Simulation summary

## CdI2-type silicon disulfide, 300 K
r²SCAN+rVV10 results
intragrain lattice thermal conductivity along a for a grain size of 100 nm: 24 W m-1 K-1
κL along b in a single 100 nm grain: 24 W m-1 K-1
c-axis lattice thermal conductivity of a single 100 nm grain: 1.2 W m-1 K-1

## MgNb4O10 (P1), 600 K
r2SCAN results
intragrain lattice thermal conductivity along a for a grain size of 100 nm: 2.7 W m-1 K-1
κL along b in a single 100 nm grain: 2.9 W m-1 K-1
c-axis lattice thermal conductivity of a single 100 nm grain: 2.4 W m-1 K-1

## Ca4BiNTe (Cmcm), 300 K
r²SCAN+rVV10 results
intragrain lattice thermal conductivity along a for a grain size of 100 nm: 2.5 W m-1 K-1
κL along b in a single 100 nm grain: 1.1 W m-1 K-1
c-axis lattice thermal conductivity of a single 100 nm grain: 2.6 W m-1 K-1

## DyZnPO (R-3m), 600 K
r2SCAN results
intragrain lattice thermal conductivity along a for a grain size of 100 nm: 3.2 W m-1 K-1
κL along b in a single 100 nm grain: 3.2 W m-1 K-1
c-axis lattice thermal conductivity of a single 100 nm grain: 1.6 W m-1 K-1

## Ni5O8 (C2/m), 300 K
r²SCAN+U results
intragrain lattice thermal conductivity along a for a grain size of 100 nm: 8.5 W m-1 K-1
κL along b in a single 100 nm grain: 22 W m-1 K-1
c-axis lattice thermal conductivity of a single 100 nm grain: 20 W m-1 K-1

## ordered Sn0.5Ge0.5Se (Pmc21), 600 K
r²SCAN+rVV10 results
intragrain lattice thermal conductivity along a for a grain size of 100 nm: 1.4 W m-1 K-1
κL along b in a single 100 nm grain: 0.64 W m-1 K-1
c-axis lattice thermal conductivity of a single 100 nm grain: 0.44 W m-1 K-1

## Al2WO6 (P42/mnm), 300 K
r2SCAN results
intragrain lattice thermal conductivity along a for a grain size of 100 nm: 8.7 W m-1 K-1
κL along b in a single 100 nm grain: 8.7 W m-1 K-1
c-axis lattice thermal conductivity of a single 100 nm grain: 7.1 W m-1 K-1

## CaMnTeO6 (P312), at 300 K
r²SCAN+U results
intragrain lattice thermal conductivity along a for a grain size of 100 nm: 10 W m-1 K-1
κL along b in a single 100 nm grain: 10 W m-1 K-1
c-axis lattice thermal conductivity of a single 100 nm grain: 4.0 W m-1 K-1

## orthorhombic gadolinium chromite, 600 K
r²SCAN+U results
intragrain lattice thermal conductivity along a for a grain size of 100 nm: 3.2 W m-1 K-1
κL along b in a single 100 nm grain: 3.2 W m-1 K-1
c-axis lattice thermal conductivity of a single 100 nm grain: 3.1 W m-1 K-1

## Mg2V3O8 (C2/m), 600 K
r²SCAN+U results
intragrain lattice thermal conductivity along a for a grain size of 100 nm: 2.5 W m-1 K-1
κL along b in a single 100 nm grain: 3.0 W m-1 K-1
c-axis lattice thermal conductivity of a single 100 nm grain: 3.9 W m-1 K-1

## calcium metaniobate (C2/m), 600 K
r2SCAN results
intragrain lattice thermal conductivity along a for a grain size of 100 nm: 2.5 W m-1 K-1
κL along b in a single 100 nm grain: 4.4 W m-1 K-1
c-axis lattice thermal conductivity of a single 100 nm grain: 2.0 W m-1 K-1

## SrPdIrO6 (P-31c), 300 K
r2SCAN results
intragrain lattice thermal conductivity along a for a grain size of 100 nm: 5.6 W m-1 K-1
κL along b in a single 100 nm grain: 5.6 W m-1 K-1
c-axis lattice thermal conductivity of a single 100 nm grain: 2.3 W m-1 K-1

## SrMo2O4(AsO4)2 (P21/c), 600 K
r2SCAN results
intragrain lattice thermal conductivity along a for a grain size of 100 nm: 1.5 W m-1 K-1
κL along b in a single 100 nm grain: 0.75 W m-1 K-1
c-axis lattice thermal conductivity of a single 100 nm grain: 1.0 W m-1 K-1

## Mg3CrN4 (Pmn21), at 600 K
r2SCAN results
intragrain lattice thermal conductivity along a for a grain size of 100 nm: 8.7 W m-1 K-1
κL along b in a single 100 nm grain: 6.6 W m-1 K-1
c-axis lattice thermal conductivity of a single 100 nm grain: 9.2 W m-1 K-1

## Ca3Ni3PdO8 (R-3m), at 300 K
r²SCAN+U results
intragrain lattice thermal conductivity along a for a grain size of 100 nm: 6.0 W m-1 K-1
κL along b in a single 100 nm grain: 6.0 W m-1 K-1
c-axis lattice thermal conductivity of a single 100 nm grain: 5.5 W m-1 K-1

## Mg2InSbO6 (R3), 600 K
r2SCAN results
intragrain lattice thermal conductivity along a for a grain size of 100 nm: 3.7 W m-1 K-1
κL along b in a single 100 nm grain: 3.7 W m-1 K-1
c-axis lattice thermal conductivity of a single 100 nm grain: 3.8 W m-1 K-1